DFT results

r²SCAN predicts that Sc5Ni4Pt in P4/mmm has a cell volume of 160.3 Å³ and a number of atoms in the cell of 10.
PET-OMat-S (machine-learned potential) predicts that tetragonal titanium vanadium oxide (TiVO4) in I41md has a cell volume (Z = 4) of 252.1 Å³.
GGA-PBEsol gives tetragonal gallium yttrium nitride (Ga2YN3) in I-4m2 a unit-cell volume (Z = 2) of 160.2 Å³ and a volume per atom of 13.35 Å³.
r²SCAN gives CsCrN2 in Fd-3m a cell volume V of 550.1 Å³, a number of formula units Z of 8 and a volume per atom of 17.19 Å³.
r²SCAN gives Zr4CuAl in P4/mcc a unit-cell volume of 240.5 Å³, a number of formula units Z of 2 and a volume per atom of 20.04 Å³.
PBEsol+D3(BJ) predicts that orthorhombic C4H6Te2 in Fdd2 has a volume of the unit cell of 1302 Å³ and a number of formula units Z of 8.
GGA-PBEsol gives rhombohedral Pd-In-Sn-Bi compound Pd3InSnBi in R3 a conventional cell volume (hexagonal axes) of 362.3 Å³, a number of atoms in the cell of 18 and a volume per atom of 20.13 Å³.
r2SCAN+rVV10 predicts that rhombohedral rhenium lithium chloride (ReLi2Cl6) in R-3 (remark: not the ground state) has a unit cell volume (hexagonal axes, 27 atoms) of 570.1 Å³ and a volume per atom of 21.11 Å³.
r2SCAN+rVV10 gives orthorhombic Ru-Cu-Al compound RuCuAl2 in Cmmm a unit-cell volume of 207.6 Å³ and a number of formula units Z of 4.
r2SCAN+rVV10 predicts that Pb2Sn6Se7S in Cm has a unit cell volume of 862.4 Å³ and a number of atoms in the cell of 32.
MS0 gives WNb in Fd-3m a unit cell volume (16 atoms) of 263.6 Å³ and a volume per atom of 16.48 Å³.
HSE predicts that tetragonal rhodium lithium silicide (Rh2LiSi2) in P4/mbm has a cell volume (Z = 2) of 132.0 Å³.
GGA-PBEsol predicts that cubic strontium lead zirconium oxide (Sr2PbZrO6) in Fm-3m has a volume of the conventional unit cell of 582.4 Å³, a number of atoms in the cell of 40 and a volume per atom of 14.56 Å³.
GGA-PBEsol gives monoclinic gallium aluminum phosphide (Ga5AlP6) in Pm a volume of the unit cell of 241.9 Å³ and a number of atoms in the cell of 12.
GGA-PBEsol predicts that monoclinic Al5InP2As3Sb in Cm has a cell volume V (24 atoms) of 571.2 Å³.
GGA-PBE gives zinc-blende AlP a cell volume V of 166.9 Å³ and a number of formula units Z of 4.
r²SCAN predicts that CaYMg6 in Amm2 has a unit cell volume of 414.7 Å³ and a number of formula units Z of 2.
revPBE predicts that tetragonal Sc-Au compound ScAu2 in I4/mmm has a cell volume V (6 atoms) of 114.7 Å³.
r2SCAN+U gives orthorhombic chromium vanadium oxide (CrVO3) in Cmcm a volume of the conventional unit cell (Z = 4) of 208.6 Å³.
LDA gives gallium arsenide (GaAs) a cell volume V (Z = 4) of 180.2 Å³ and a volume per atom of 22.53 Å³.
rVV10 gives hexagonal tin telluride (SnTe) in P63mc a cell volume V (Z = 4) of 283.9 Å³ and a volume per atom of 35.49 Å³.
GGA-PBEsol gives tetragonal nickel palladium silicide (Ni7PdSi4) in I-42m a conventional cell volume of 299.3 Å³ and a number of atoms in the cell of 24.
SCAN gives CaLaAuGa in F-43m a unit cell volume of 401.8 Å³ and a number of atoms in the cell of 16.
GGA-PBEsol gives hexagonal iridium boride (IrB) in P-6m2 a unit-cell volume (Z = 1) of 21.27 Å³ and a volume per atom of 10.63 Å³.